Simulation summary

According to r2SCAN+rVV10, the (101) surface of stannite Cu2ZnSiTe4 (I-42m) (ending in half a plane of Zn over Te, from the bulk band edges) has a valence band maximum below the vacuum level of 4.82 eV.

At the r2SCAN level, a (1 0 $\bar{1}$) slab of SnIrCl$_{5}$ (P2$_{1}$) shows a valence band maximum below the vacuum level of 6.81 eV.

At the HSE06 level, a (1 0 1) slab of roquesite (copper indium sulfide) (terminated by S over In, from the bulk band edges) shows a valence band maximum below the vacuum level of 5.89 eV. In the lab, CuInS2 (I-42d) shows a surface ionisation energy of 5.05 eV.

According to r2SCAN, a (1 1 0) slab of zinc tantalate (ZnTa$_{2}$O$_{6}$) (P4$_{2}$/mnm) (terminated by 2 O over O, from the bulk band edges) has a valence band maximum below the vacuum level of 7.64 eV.

According to r2SCAN, a (1 1 0) slab of orthorhombic cordierite Mg$_{2}$Al$_{4}$Si$_{5}$O$_{18}$ (terminated by half a layer of Al$_{2}$Si$_{2}$ over 4 O, from the bulk band edges) has a valence band maximum below the vacuum level of 7.48 eV.

According to r2SCAN+D4, the (0001) surface of CdSb2Se2S2 (R-3m) has a valence band maximum below the vacuum level of 5.42 eV.

At the HSE06 level, a (0 0 1) slab of TiSn$_{3}$O$_{8}$ (Immm) (terminated by 2 O over TiSn$_{3}$O$_{4}$, from the bulk band edges) shows a valence band maximum below the vacuum level of 8.58 eV.

According to rVV10, an isolated sheet of Sn$_{3}$S$_{5}$Se (P31m) (1-layer slab) (remark: doubtful) has a valence band maximum below the vacuum level of 6.67 eV.

At the HSE06 level, a (10$\bar{1}$0) slab of lanthanum phosphate (LaPO$_{4}$) (P6$_{2}$22) (terminated by 2 O over 2 O and La$_{2}$P$_{2}$, from the bulk band edges) shows a valence band maximum below the vacuum level of 8.41 eV.

At the r2SCAN level, a (0 0 1) slab of wolframite-type indium niobate (terminated by O over O and InNb, from the bulk band edges) shows a valence band maximum below the vacuum level of 7.38 eV.

At the r2SCAN+rVV10 level, the (100) surface of YAuO (P4/nmm) (9.5 Å film) shows a valence band maximum below the vacuum level of 3.89 eV.

At the r2SCAN+rVV10 level, the (101) surface of Cd2Zn2Te3Se (C2) (ending in Cd2Zn2Te3Se over Cd2Zn2Te3Se, from the bulk band edges) shows a valence band maximum below the vacuum level of 5.52 eV.

According to r2SCAN, a (11$\bar{2}$0) slab of MgHg$_{2}$Zn$_{2}$Te$_{5}$ (R3m) (6.7 Å thick layer) has a valence band maximum below the vacuum level of 5.40 eV.

At the r2SCAN+U level, a (0 0 1) slab of Fe(TeO$_{3}$)F (P2$_{1}$/c) (terminated by O over Te, from the bulk band edges) shows a valence band maximum below the vacuum level of 5.87 eV.

At the r2SCAN level, a (0001) slab of CaSiTeO$_{6}$ (P312) shows a valence band maximum below the vacuum level of 4.79 eV.

According to HSE06, the (001) surface of DyCl3 (Cmcm) (ending in Cl over DyCl, from the bulk band edges) (remark: 4f levels left out) has a valence band maximum below the vacuum level of 8.66 eV.